Calculated properties

Calculations on potassium hafnium chloride (K$_2$HfCl$_6$) in P2$_1$/c with G0W0@r2SCAN yield a calculated excess of the least direct gap over the band gap by G0W0, before the exciton of 0.00 eV.
Calculations on indium tantalum chloride (InTaCl$_6$) in C2/c with G0W0@r2SCAN yield a calculated excess of the least direct gap over the band gap by G0W0, before the exciton of 0.08 eV.
Calculations on Sc(SO$_4$)Br in Pnma with G0W0@r2SCAN yield a calculated excess of the least direct gap over the band gap by G0W0, before the exciton of 0.00 eV.
With G0W0@r2SCAN, we obtain for BaZrN2 in P4/nmm a calculated excess of the least direct gap over the band gap by G0W0, before the exciton of 0.00 eV.
With G0W0@r2SCAN, we obtain for Li4SrP2 in R-3m a calculated excess of the least direct gap over the band gap by G0W0, before the exciton of 0.81 eV.
Calculations on ScAlF6 in Fm-3m with G0W0@r2SCAN yield a calculated excess of the least direct gap over the band gap by G0W0, before the exciton of 0.00 eV.
With G0W0@r2SCAN, we obtain for K2ZnS2 in Ibam a calculated excess of the least direct gap over the band gap by G0W0, before the exciton of 0.00 eV.
Calculations on Sr$_2$BN$_2$I in P-6m2 with G0W0@r2SCAN yield a calculated excess of the least direct gap over the band gap by G0W0, before the exciton of 0.44 eV.